Within DFT-r2SCAN, As17Co2Zr16 (space group P-3m1) is found to have a bulk modulus of 128 GPa.

Within DFT-r2SCAN, Fe3Ge2 (space group R-3m) is found to have a bulk modulus of 123 GPa.

BiGdTe3 (space group R3m) was studied in DFT-r2SCAN, where its bulk modulus equals 22 GPa.

PdScZn (space group Pnma) was studied in DFT-r2SCAN, where its bulk modulus equals 106 GPa.

Within DFT-PBEsol, BaHInSn (space group P3m1) is found to have a bulk modulus of 39 GPa.

ordered PtSe0.25S0.75 (space group P-4m2) was studied in DFT-r2SCAN, where its bulk modulus equals 137 GPa.

ordered HfTe1.5S0.5 (space group C2/m) was studied in r2SCAN+rVV10, where its bulk modulus equals 23 GPa.

Within DFT-PBEsol, CoGe2Zr (space group P4/nmm) is found to have a bulk modulus of 140 GPa.

Within DFT-r2SCAN, CaRh2YZn (space group Imm2) is found to have a bulk modulus of 97 GPa.

Within MACE-MPA-0 (machine-learned potential), CdPt2Sc (space group P4/mmm) (in the unit cell of ScPt2Zn) is found to have a bulk modulus of 231 GPa.

HfZr2Bi3 (space group Cmcm) was studied in r2SCAN+rVV10, where its bulk modulus equals 95 GPa.

Within PET-OMat-S (machine-learned potential), Hf5C4N (space group Immm) is found to have a bulk modulus of 241 GPa.

Within r2SCAN+rVV10, Se7Sr5 (space group P-1) is found to have a bulk modulus of 38 GPa.

Bi2Br6Cl3Cs3 (space group P-3m1) was studied in r2SCAN+rVV10, where its bulk modulus equals 17 GPa.

Within DFT-r2SCAN, CsB3O5 (caesium triborate) (space group P212121) is found to have a bulk modulus of 27 GPa.

Within DFT-r2SCAN, O6Sn2Th (space group C2/m) is found to have a bulk modulus of 148 GPa.

Within DFT-r2SCAN, Al8CrRh2 (space group Immm) is found to have a bulk modulus of 129 GPa.

Within DFT-r2SCAN, Bi2GaIn2P (space group I-4m2) (in the unit cell of In2GaPSb2) is found to have a bulk modulus of 60 GPa.

Within DFT-r2SCAN, Na2SrSnS4 (space group R3c) is found to have a bulk modulus of 30 GPa.

Within PET-OMat-S (machine-learned potential), ScNiSn (space group P63mc) is found to have a bulk modulus of 94 GPa.

PtSbSe (space group Pmn21) was studied in DFT-PBEsol, where its bulk modulus equals 114 GPa.

Ba7Ca2Mn3Cr2O20 (space group C2/m) was studied in r2SCAN+U, where its bulk modulus equals 95 GPa.

ZrFe4Pt (space group F-43m) was studied in DFT-r2SCAN, where its bulk modulus equals 172 GPa.

Hg2ZnTe3 (space group Imm2) was studied in DFT-PBEsol, where its bulk modulus equals 44 GPa.